## CaZn2 in P6/mmm
PBE results
unit cell volume: 65.82 Å³
number of formula units Z: 1
volume per atom: 21.94 Å³

## Pb3GeSn2 in P3m1
PET-OMat-S (machine-learned potential) results
unit cell volume (6 atoms): 227.6 Å³
volume per atom: 37.94 Å³

## C₂MoW in P-3m1
r2SCAN results
volume of the unit cell: 41.91 Å³
number of formula units Z: 1
volume per atom: 10.48 Å³

## zincblende AlP in F-43m
PBEsol+D3 results
conventional cell volume: 162.0 Å³
number of formula units Z: 4

## BaTa2O6 in Pmc21
HSE06 results
cell volume: 252.5 Å³
number of atoms in the cell: 18

## Pt10SeS7 in P1
r2SCAN results
cell volume (18 atoms): 307.8 Å³

## InLi₂Y in Fm-3m
r2SCAN results
cell volume V (Z = 4): 320.2 Å³

## I₆Li₃Y in R-3
r2SCAN+rVV10 results
unit-cell volume (hexagonal axes, 30 atoms): 984.6 Å³

## FIN₂Sr₄ in R-3m
PET-MAD-S 1.6 (machine-learned potential) results
unit cell volume (hexagonal axes, 24 atoms): 549.9 Å³
volume per atom: 22.91 Å³

## Ba₂Ge₃Pt in Fmmm
r2SCAN results
conventional cell volume: 1305 Å³
number of atoms in the cell: 48

## Li2Cu2TiS4 in I-42m
PBEsol results
volume of the conventional unit cell (18 atoms): 332.1 Å³

## Sc₆Se₃Sn in P2₁/m
r2SCAN results
conventional cell volume (20 atoms): 449.6 Å³

## AuCu in Pm-3m
OFR2 results
unit-cell volume: 28.51 Å³
number of atoms in the cell: 2
volume per atom: 14.25 Å³

## AuMg in P6₃/mmc
PBEsol results
cell volume V (Z = 2): 81.87 Å³

## AlIn₃Sc₈Se₄ in R-3m
PBEsol results
unit-cell volume (hexagonal axes): 1028 Å³
number of formula units Z: 3

## CoPt₄Rh in Cmmm
PBEsol results
unit cell volume (Z = 2): 169.5 Å³